With HSE, we obtain for K$_6$MnSe$_4$ [P6$_3$mc] a calculated direct band gap of 2.59 eV.
Calculations on a zinc vacancy in ZnZrNb$_2$O$_8$ [P2] (in the growth limit that most favours this defect) with r²SCAN with HSE06 band edges yield an energy of formation for net charge +3 with the electron chemical potential at the VBM of -0.21 eV, an energy of formation for net charge +1 with the electron chemical potential at the VBM of 2.41 eV, an energy of formation for net charge 0 with the electron chemical potential at the VBM of 4.32 eV and an energy of formation for net charge -2 with the electron chemical potential at the VBM of 6.32 eV.
With r²SCAN, we obtain for ScNiAuZn [F$\bar{4}$3m] an interband ε$_2$ at 0.5 eV of 101, an interband ε$_2$ at 0.75 eV of 62, an interband ε$_2$ at 1 eV of 24, an interband ε$_2$ at 1.25 eV of 11, an interband ε$_2$ at 1.5 eV of 9.7 and an interband ε$_2$ at 2 eV of 10.
With r²SCAN, we obtain for the hydrogen-vacancy pair (H$_\text{i}$–V$_\text{N}$) in β-Si$_3$N$_4$ (remark: the host may rearrange around v_N–H_i(0)) a (+2/0) thermodynamic transition level above the valence band edge of 1.03 eV and a (0/−2) thermodynamic transition level above the valence band edge of 3.51 eV.
Calculations on CaAu$_4$Zn$_2$ [I4/mmm] with r²SCAN yield an interband ε$_2$ at 0.5 eV of 36, an interband ε$_2$ at 0.75 eV of 35, an interband ε$_2$ at 1 eV of 33, an interband ε$_2$ at 1.25 eV of 28, an interband ε$_2$ at 1.5 eV of 28 and an interband ε$_2$ at 2 eV of 21.
With GGA-PBEsol, we obtain for MgIn$_2$P$_2$ [P6$_3$/mmc] a formation enthalpy of -0.29 eV/atom.
With r²SCAN, we obtain for YNi$_2$ [P6/mmm] an interband ε$_2$ at 3 eV of 15 and an interband ε$_2$ at 5 eV of 4.1.
With r²SCAN+rVV10 with HSE06 band edges, we obtain for P63/mmc Ta3AlC2(0001) on Fm-3m ZrO2(111) (remark: this method failed a lab check: a barrier's change between two metals on one substrate) an n-type Schottky barrier of 0.89 eV and a p-type Schottky barrier of 4.10 eV.
With r²SCAN+DMFT at 600 K with a fixed double counting, paramagnetic, with an assumed rate for phonons, we obtain for Heusler Co$_2$TaAl (double counting: fixed, bands: r2scan, kelvin: 600) a DMFT resistivity at 600 K of 97 μΩ cm.
With r²SCAN, we obtain for Hf2TiInC [P4/mmm] a size of the spin moment per titanium atom with spin-orbit interaction included of 0.39 Bohr magnetons.
Calculations on Ce$_3$Sn [Pm$\bar{3}$m] with r²SCAN yield an interband ε$_2$ at 3 eV of 12 and an interband ε$_2$ at 5 eV of 7.7.
With r²SCAN+rVV10, we obtain for RbAuTe [P6$_3$/mmc] a shear modulus μ of 17.7 GPa, a Young's modulus of elasticity of 45.2 GPa, a Poisson ratio of 0.28, a calculated density of 6.92 g/cc, a bulk modulus of 27.9 GPa and a universal anisotropy index (5G_V/G$_R$ + K$_V$/K$_R$ − 6) of 0.95.
With r²SCAN, we obtain for SrAuF$_6$ [C2/m] a pressure coefficient of the band gap dE_g/dP of -36.4 meV/GPa, a calculated band-gap deformation potential dE_g/d ln V of 1.60 eV, a calculated hydrostatic deformation potential of the lowest direct gap (dE/d ln V) of 1.45 eV, a d ln μ/d ln V of the magnetic moment μ of 0.16 and a bulk modulus of 43.9 GPa.
Calculations on MgPdPt2O6 [Cmmm] with r²SCAN with HSE06 band edges (remark: only lower bounds) yield a p-type pinning energy E$_{pin}$(p) − E$_{VBM}$ of -0.30 eV and an n-type doping limit below the CBM of 0.68 eV.
Calculations on Cs$_2$RbTiCl$_6$ [C2/m] with r²SCAN+U+rVV10 yield an energy above the convex hull of 8 meV/atom and a calculated density of 3.14 g/cc.
With r²SCAN+rVV10, we obtain for Ni(001) on ZrO2(101) (tetragonal zirconia structure) an equilibrium interfacial distance d$_0$ of 1.56 Å.
With r²SCAN, we obtain for Zr6Ru7Ga16 [Fm-3m] a V/N of 16.1 Å³ per atom.
Calculations on Gd2Ru2Ir3B4 [Fmmm] with r²SCAN yield a calculated bandgap of 0.00 eV.
Calculations on Ti$_6$CCl$_{12}$ [P1] with r²SCAN+U yield a shortest Ti–C bond length of 2.11 Å and a shortest Ti–Cl bond length of 2.37 Å.
Calculations on WCrMn [Imma] with r²SCAN yield a Cr–Cr nearest-neighbor distance of 2.35 Å, a shortest Cr–Mn bond length of 2.39 Å and a shortest W–Mn bond length of 2.78 Å.
Calculations on TiNbMoIr [F$\bar{4}$3m] with r²SCAN yield a density of states at the Fermi level of 0.30 per eV per atom.
Calculations on MnTa4Se8 [F-43m] with r²SCAN yield a largest magnetic moment from the spin density integrated over an atomic sphere of 4.19 Bohr magnetons.
Calculations on tetragonal Ca$_2$ZnN$_2$(110)/GaSe(0001) (P$\bar{6}$m2) with r²SCAN+rVV10 yield an ideal work of separation of 0.363 J/m2, a minimum interfacial distance of 3.18 Å and an interface dipole potential step ΔV of -0.224 eV.
With r²SCAN+U+rVV10, we obtain for RbTlCuBr6 [P1] a Cu-site V$_{zz}$ of 13.5 ×10²¹ V/m², a η of the EFG at Cu of 0.62, a magnitude of C$_Q$(Cu) of 71.7 MHz and a highest NQR transition frequency for Cu of 38.0 MHz.